We ran PBEsol on In$_{2}$AlP$_{2}$Sb (No. 156) and found that its lowest zone-centre optic mode frequency (negative when imaginary) is 34.97 1/cm. When BeSi$_{2}$CN$_{2}$ (No. 8) is calculated with r²SCAN, the decomposition energy (negative if stable) is 108 meV/atom. We ran r²SCAN on LuNpN$_{2}$ (No. 129) and found that its bulk modulus K is 175 GPa. We ran r²SCAN on LaNiN (No. 131) and found that its calculated band gap E$_{g}$ is 0.0 eV. We ran PBE on Zr$_{2}$Fe$_{3}$Ga (No. 194) and found that its cell parameter a is 5.016 Å, its cell parameter along the c axis is 8.190 Å, its calculated density is 7.810 g/cm³ and its avg. NN distance r$_{NN}$ is 2.605 Å. We ran r2SCAN+rVV10 on TaNCl (No. 166) and found that its magnetization M is 0.0 μB per atom. When LiNbN2 (I41md) is calculated with r2SCAN+rVV10, the calculated density is 5.07 g/cm³, the decomposition energy (negative if stable) is 25 meV/atom and the crystal binding energy relative to isolated atoms is 5.65 eV/atom. We ran rev-vdW-DF2 on ordered Cd$_{0.5}$Zn$_{0.5}$S (No. 186) and found that its hole effective mass m$_{h}$* harmonically averaged over directions is 0.367 m0. We ran PBE+D3(BJ) on a Mg$_\text{Cd}$ center in AuCdSn$_{2}$ (No. 164) (1-in-9 replacement) and found that its DOS within ~0.4 eV of E$_{F}$ is 0.360 states/eV per atom. When CuRhSnS$_{4}$ (No. 74) is calculated with HSE06, the calculated direct band gap is 1.60 eV. We ran r2SCAN+U on FeTiSiO5 (C2/c) and found that its maximum magnetic moment on an individual atom is 3.52 μ_B, its net magnetization is 0.00 T and its FM stabilisation energy against the most favourable competing order is -7 meV per magnetic atom. We ran PBEsol on the (100) surface of Cu3Se2 (P-421m) (12.5 Å film) and found that its γ$_{surf}$ is 1.1 J/m^2.